DFT results

compound & space group & method & remark & result \\
\hline
PdAu3Cu & P3m1 & r2SCAN meta-GGA & - & conventional cell volume (Z = 1) 90.91 Å³ \\
Sr$_6$CTeCl$_6$ & P4/mmm & GAM & - & conventional cell volume (14 atoms) 457.2 Å³; volume per atom 32.66 Å³ \\
alpha-quartz silica & - & non-SCC DFTB (tight binding) & - & conventional cell volume (9 atoms) 110.6 Å³ \\
La3YO4Br2I2 & I4mm & DFT-LDA & - & conventional cell volume (Z = 2) 523.5 Å³ \\
Li$_2$Ge$_2$VB$_3$O$_{12}$ & I$\bar{4}$ & r2SCAN meta-GGA & - & conventional cell volume (40 atoms) 430.0 Å³ \\
GaIn$_3$Se$_2$S$_4$ & P1 & DFT-LDA & - & conventional cell volume 216.5 Å³; number of formula units Z 1 \\
Ba$_6$Sb$_3$O$_2$ & I4/mmm & rev-vdW-DF2 & - & conventional cell volume (Z = 2) 774.6 Å³ \\
TiHfPb$_2$O$_6$ & I4/m & GGA-PBE & - & conventional cell volume (20 atoms) 266.0 Å³ \\
Sn$_{18}$GaZr$_{30}$Si$_5$ & R$\bar{3}$m & r2SCAN meta-GGA & - & conventional cell volume (hexagonal axes) 3452 Å³; number of atoms in the cell 162 \\
Zn$_3$MoTi$_2$ & P4/mmm & r2SCAN meta-GGA & - & conventional cell volume (Z = 1) 89.06 Å³ \\
SnInSb & P3m1 & r2SCAN meta-GGA & - & conventional cell volume 88.26 Å³; number of atoms in the cell 3 \\
NbHf2VO8 & C222 & MACE-MPA-0 (machine-learned potential) & - & conventional cell volume (24 atoms) 327.6 Å³; volume per atom 13.65 Å³ \\
GaBP2 & P3m1 & PET-MAD-S 1.6 (machine-learned potential) & - & conventional cell volume 62.92 Å³; number of formula units Z 1 \\
RhIrMg$_4$Ge$_2$ & P$\bar{6}$m2 & r2SCAN meta-GGA & - & conventional cell volume (Z = 1) 138.3 Å³; volume per atom 17.29 Å³ \\
InPd & P6$_3$/mmc & rSCAN & - & conventional cell volume (4 atoms) 81.29 Å³; volume per atom 20.32 Å³ \\
TiNiTe$_2$ & Pmna & r2SCAN+rVV10 & - & conventional cell volume (Z = 4) 363.2 Å³ \\
tetragonal KAlF4 & P4/mbm & GGA-PBE & - & conventional cell volume 165.8 Å³; number of atoms in the cell 12; volume per atom 13.82 Å³ \\
FeSi & Pm-3m & r2SCAN meta-GGA & - & conventional cell volume 20.33 Å³; number of atoms in the cell 2 \\
Na$_6$SiWO$_8$ & P2 & PET-OMAD-S (machine-learned potential) & - & conventional cell volume (Z = 1) 189.1 Å³ \\
Sn$_4$PbSe$_5$ & C2/m & GAM & - & conventional cell volume 618.5 Å³; number of formula units Z 2; volume per atom 30.93 Å³ \\
AlIrSi & C2/m & r2SCAN meta-GGA & - & conventional cell volume (Z = 4) 178.7 Å³ \\
RbNiAsF6 & P3 & CHGNet 0.3.0 (machine-learned potential) & doubtful & conventional cell volume (9 atoms) 162.0 Å³ \\
AlNbZrC & P$\bar{6}$m2 & r2SCAN meta-GGA & - & conventional cell volume (Z = 2) 126.4 Å³ \\
MnCeLi$_2$O$_4$ & I$\bar{4}$m2 & r2SCAN+U & - & conventional cell volume 181.9 Å³; number of formula units Z 2 \\